Simulation summary

1. ZnB28N28 (No. 150), gap: G0W0: the Bethe-Salpeter equation (on r2SCAN's bands) BSE binding energy of the lowest singlet exciton 1.222 eV, splitting between the lowest singlet and the lowest bright exciton 0.000 meV, E(first non-dark singlet) − E(S1) 0.000 meV, total oscillator strength of the first bright excitonic transition 1.58 per nm³, f_osc (first bright exciton, optimal polarization) 2.4 per nm³, singlet–triplet exchange splitting of the lowest exciton 1792.6 meV
2. AgSc(SO4)2 (No. 12): the Bethe-Salpeter equation (on r2SCAN's bands) BSE binding energy of the lowest singlet exciton 1.500 eV, singlet–triplet exchange splitting of the lowest exciton 529.9 meV
3. potassium tetrasilicate wadeite, gap: G0W0: the Bethe-Salpeter equation (on r2SCAN's bands) BSE binding energy of the lowest singlet exciton 0.899 eV, E(first non-dark singlet) − E(S1) 270 meV, singlet–triplet exchange splitting of the lowest exciton 103.8 meV
4. KTaSeF4 (No. 36): the Bethe-Salpeter equation (on r2SCAN's bands) BSE binding energy of the lowest singlet exciton 2.421 eV, E(first non-dark singlet) − E(S1) 284 meV, singlet–triplet exchange splitting of the lowest exciton 544.8 meV
5. K3Rh(OH)6 (No. 167): the Bethe-Salpeter equation (on r2SCAN's bands) BSE binding energy of the lowest singlet exciton 3.107 eV, splitting between the lowest singlet and the lowest bright exciton 2379 meV, E(first non-dark singlet) − E(S1) 2379 meV, singlet–triplet exchange splitting of the lowest exciton 520.1 meV
6. rubidium platinum sulfide Rb2PtS2 (No. 71): the Bethe-Salpeter equation (on r2SCAN's bands) BSE binding energy of the lowest singlet exciton 0.913 eV
7. rubidium thallium chloride RbTlCl2 (No. 123): the Bethe-Salpeter equation (on r2SCAN's bands) BSE binding energy of the lowest singlet exciton 0.252 eV, splitting between the lowest singlet and the lowest bright exciton 0.000 meV
8. sodium azide (No. 59): the Bethe-Salpeter equation (on r2SCAN's bands) BSE binding energy of the lowest singlet exciton 3.752 eV, splitting between the lowest singlet and the lowest bright exciton 2132 meV, total oscillator strength of the first bright excitonic transition 0.11 per nm³, f_osc (first bright exciton, optimal polarization) 0.3 per nm³, singlet–triplet exchange splitting of the lowest exciton 1060.0 meV
9. cubic perovskite rubidium calcium hydride: the Bethe-Salpeter equation (on r2SCAN's bands) BSE binding energy of the lowest singlet exciton 0.849 eV, splitting between the lowest singlet and the lowest bright exciton 77 meV, E(first non-dark singlet) − E(S1) 77 meV, total oscillator strength of the first bright excitonic transition 9.09 per nm³, f_osc (first bright exciton, optimal polarization) 9.1 per nm³, singlet–triplet exchange splitting of the lowest exciton 370.4 meV
10. cesium hexafluorotantalate(V) (No. 148), gap: G0W0: the Bethe-Salpeter equation (on r2SCAN's bands) BSE binding energy of the lowest singlet exciton 4.030 eV, splitting between the lowest singlet and the lowest bright exciton 545 meV, total oscillator strength of the first bright excitonic transition 0.25 per nm³, f_osc (first bright exciton, optimal polarization) 0.4 per nm³, singlet–triplet exchange splitting of the lowest exciton 420.2 meV
11. sulfur(IV) oxide (No. 41), gap: G0W0: the Bethe-Salpeter equation (on r2SCAN's bands) BSE binding energy of the lowest singlet exciton 3.408 eV, splitting between the lowest singlet and the lowest bright exciton 0.000 meV, singlet–triplet exchange splitting of the lowest exciton 1164.5 meV
12. cesium copper oxide CsCuO2 (No. 71): the Bethe-Salpeter equation (on r2SCAN's bands) BSE binding energy of the lowest singlet exciton 1.967 eV, splitting between the lowest singlet and the lowest bright exciton 1396 meV, E(first non-dark singlet) − E(S1) 1396 meV, total oscillator strength of the first bright excitonic transition 7.46 per nm³, f_osc (first bright exciton, optimal polarization) 22.4 per nm³, singlet–triplet exchange splitting of the lowest exciton 608.8 meV
13. TiSiS4 (No. 82): the Bethe-Salpeter equation (on r2SCAN's bands) BSE binding energy of the lowest singlet exciton 0.434 eV, splitting between the lowest singlet and the lowest bright exciton 0.000 meV, total oscillator strength of the first bright excitonic transition 0.24 per nm³, f_osc (first bright exciton, optimal polarization) 0.4 per nm³, singlet–triplet exchange splitting of the lowest exciton 80.0 meV
14. Cd(NH3)I (C2/m): the Bethe-Salpeter equation (on r2SCAN's bands) BSE binding energy of the lowest singlet exciton 0.407 eV, splitting between the lowest singlet and the lowest bright exciton 0.000 meV, singlet–triplet exchange splitting of the lowest exciton 485.7 meV
15. MoSb2O6 (No. 42): the Bethe-Salpeter equation (on r2SCAN's bands) BSE binding energy of the lowest singlet exciton 0.382 eV
16. germanium oxide (No. 146), gap: G0W0: the Bethe-Salpeter equation (on r2SCAN's bands) BSE binding energy of the lowest singlet exciton 1.279 eV, splitting between the lowest singlet and the lowest bright exciton 0.000 meV, total oscillator strength of the first bright excitonic transition 0.38 per nm³, f_osc (first bright exciton, optimal polarization) 0.6 per nm³, singlet–triplet exchange splitting of the lowest exciton 380.1 meV
17. cesium silver fluoride CsAgF6 (No. 148): the Bethe-Salpeter equation (on r2SCAN's bands) BSE binding energy of the lowest singlet exciton 3.389 eV, splitting between the lowest singlet and the lowest bright exciton 1593 meV, total oscillator strength of the first bright excitonic transition 0.12 per nm³, singlet–triplet exchange splitting of the lowest exciton 489.6 meV
18. KLi2TaO4 (Ama2), gap: HSE06: the Bethe-Salpeter equation (on r2SCAN's bands) BSE binding energy of the lowest singlet exciton 1.192 eV, singlet–triplet exchange splitting of the lowest exciton 364.5 meV
19. YAlO3 (Pnma), gap: HSE06: the Bethe-Salpeter equation (on r2SCAN's bands) BSE binding energy of the lowest singlet exciton 0.687 eV, splitting between the lowest singlet and the lowest bright exciton 77 meV, total oscillator strength of the first bright excitonic transition 0.42 per nm³, f_osc (first bright exciton, optimal polarization) 1.3 per nm³
20. RbTaB6O12 (R-3c), gap: G0W0: the Bethe-Salpeter equation (on r2SCAN's bands) BSE binding energy of the lowest singlet exciton 2.027 eV, splitting between the lowest singlet and the lowest bright exciton 0.000 meV, E(first non-dark singlet) − E(S1) 0.000 meV, total oscillator strength of the first bright excitonic transition 0.16 per nm³, f_osc (first bright exciton, optimal polarization) 0.2 per nm³, singlet–triplet exchange splitting of the lowest exciton 316.3 meV
21. sodium orthotantalate (No. 13), gap: G0W0: the Bethe-Salpeter equation (on r2SCAN's bands) BSE binding energy of the lowest singlet exciton 1.915 eV, splitting between the lowest singlet and the lowest bright exciton 127 meV, E(first non-dark singlet) − E(S1) 15 meV, total oscillator strength of the first bright excitonic transition 0.11 per nm³, f_osc (first bright exciton, optimal polarization) 0.3 per nm³, singlet–triplet exchange splitting of the lowest exciton 457.1 meV
22. cesium lithium thorium selenide CsLiThSe3 (No. 63): the Bethe-Salpeter equation (on r2SCAN's bands) BSE binding energy of the lowest singlet exciton 0.455 eV, total oscillator strength of the first bright excitonic transition 0.30 per nm³
23. thallium(I) hexafluoroarsenate (No. 148), gap: G0W0: the Bethe-Salpeter equation (on r2SCAN's bands) BSE binding energy of the lowest singlet exciton 1.948 eV, splitting between the lowest singlet and the lowest bright exciton 369 meV, total oscillator strength of the first bright excitonic transition 2.14 per nm³, f_osc (first bright exciton, optimal polarization) 6.4 per nm³, singlet–triplet exchange splitting of the lowest exciton 411.4 meV